formula	symmetry	functional	remark	result
Cs2AgGaF6	Fm-3m	PET-MAD-S 1.6 (machine-learned potential)	-	cell volume V (Z = 4) 680.1 Å³; volume per atom 17.00 Å³
Pd2Al	P6_3/mmc	SCAN+rVV10	-	volume of the unit cell 85.06 Å³; number of atoms in the cell 6
Y3Ga2InN6	Cm	DFT-PBEsol	-	unit cell volume (24 atoms) 300.6 Å³
Zr6C3N	C2	DFT-PBEsol	-	unit cell volume (20 atoms) 301.4 Å³; volume per atom 15.07 Å³
Mg3Ag	Fm-3m	DFT-r2SCAN	-	volume of the unit cell (Z = 4) 313.3 Å³
Sb2Te3 (antimony tritelluride)	C2/m	rev-vdW-DF2	-	volume of the unit cell 647.2 Å³; number of formula units Z 4; volume per atom 32.36 Å³
KAgGa2O4	Pc	DFT-HSE06	-	conventional cell volume (16 atoms) 234.4 Å³; volume per atom 14.65 Å³
Nb6FeBi2	P-62m	DFT-r2SCAN	-	conventional cell volume (9 atoms) 170.3 Å³; volume per atom 18.92 Å³
TiPdSi2	Pmn2_1	DFT-PBE	-	unit-cell volume 117.2 Å³; number of formula units Z 2; volume per atom 14.65 Å³
TlCuZrSe3	Cmcm	DFT-r2SCAN	-	unit cell volume (24 atoms) 579.1 Å³
NaLiAu2F8	C2/m	DFT-PBEsol	-	cell volume V 346.7 Å³; number of formula units Z 2
ZnTi2SnO6	P-3	DFT-r2SCAN	-	unit-cell volume 263.4 Å³; number of formula units Z 2
Al3BN2P2	P-4m2	DFT (LDA)	-	cell volume V (Z = 1) 101.0 Å³
SrCuSeF	P4/nmm	PET-OMAD-S (machine-learned potential)	-	volume of the conventional unit cell (Z = 2) 140.4 Å³
TaTi3Si3Ge	Pm	PET-OMAD-S (machine-learned potential)	-	conventional cell volume 119.0 Å³; number of formula units Z 1
CsCo2PdBr8	R-3	r2SCAN+U+rVV10	-	conventional cell volume (hexagonal axes) 1058 Å³; number of atoms in the cell 36; volume per atom 29.39 Å³
ScUTe3	Cmcm	DFT-PBE	-	unit cell volume 597.6 Å³; number of formula units Z 4
ZnMoO4	P21/c	PET-OMAD-S (machine-learned potential)	-	conventional cell volume 626.2 Å³; number of atoms in the cell 24
CaPbSn2Te4	P2/m	DFT-PBEsol	-	unit-cell volume (Z = 1) 256.0 Å³
SnSe2 (stannic selenide)	Pa-3	r2SCAN+rVV10	-	unit cell volume (Z = 4) 297.5 Å³; volume per atom 24.79 Å³
LaLuTa2O8	C2	MACE-MPA-0+D3(BJ) (machine-learned potential)	-	unit cell volume (24 atoms) 305.7 Å³
BaHo2ZnO5	Pnma	PBE0	-	unit-cell volume 490.3 Å³; number of formula units Z 4; volume per atom 13.62 Å³
MgCoGa2	Cmcm	DFT-r2SCAN	-	unit cell volume 242.7 Å³; number of formula units Z 4; volume per atom 15.17 Å³
BaVMnP2	I-4m2	DFT-r2SCAN	doubtful	conventional cell volume 208.5 Å³; number of formula units Z 2